## SrZnSe2 (Pmn21), (111) surface
r²SCAN+rVV10 results
γ$_{surf}$: 0.5 J/m^2

## SOF2 (Pmn21), (100) surface
r²SCAN+rVV10 results
γ$_{surf}$: 0.1 J/m^2

## Ca3Pd2As4 (C2/m), (001) surface, 16.1 Å film
DFT-r2SCAN results
γ$_{surf}$: 0.7 J/m^2

## ScWN$_3$ (P2$_1$/m, monoclinic), (010)-oriented surface, 3.5-Å-thick slab
DFT-PBEsol results
γ$_{surf}$: 1.3 J/m^2

## TiV$_2$O$_6$ (P4$_2$/mnm, tetragonal), (100)-oriented surface
DFT-r2SCAN results
γ$_{surf}$: 0.7 J/m^2

## Ti$_5$As$_2$S (Pbam, orthorhombic), (010)-oriented surface, 15.1-Å-thick slab
DFT-r2SCAN results
γ$_{surf}$: 2.0 J/m^2

## Ca$_2$RhCuIn (Imm2, orthorhombic), (010)-oriented surface, outermost layer Ca, subsurface RhCuIn
DFT-r2SCAN results
γ$_{surf}$: 0.8 J/m^2

## Sc2Al (P63/mmc), (10-10) surface, ending in half a plane of Sc over ScAl
DFT-r2SCAN results
γ$_{surf}$: 1.5 J/m^2

## Ag$_2$HgGeSe$_3$S (Cm, monoclinic), (010)-oriented surface
r²SCAN+rVV10 results
γ$_{surf}$: 0.5 J/m^2

## BiNb$_3$O$_9$ (Pc, monoclinic), (011)-oriented surface
DFT-r2SCAN results
γ$_{surf}$: 0.8 J/m^2

## K$_4$Te$_3$S$_3$ (P1, triclinic), (1$\bar{1}$0)-oriented surface
r²SCAN+rVV10 results
γ$_{surf}$: 0.3 J/m^2

## Cd$_{23}$PtSe$_{24}$ (Cm, monoclinic), (010)-oriented surface
DFT-r2SCAN results
remark: perhaps lowered by a distortion
γ$_{surf}$: 0.4 J/m^2

## Ta$_4$Ga$_2$C (Fd$\bar{3}$m, cubic), (211)-oriented surface
DFT-r2SCAN results
γ$_{surf}$: 2.4 J/m^2

## Ti3Ga2N (P4132), (001) surface, 6.8 Å film
DFT-r2SCAN results
γ$_{surf}$: 2.1 J/m^2

## Pt$_4$AuCu (P4/mmm, tetragonal), (110)-oriented surface, 3.9-Å-thick slab
DFT-r2SCAN results
γ$_{surf}$: 1.9 J/m^2

## NbMoN (P4/nmm, tetragonal), (100)-oriented surface, 6.1-Å-thick slab
DFT-PBEsol results
γ$_{surf}$: 3.3 J/m^2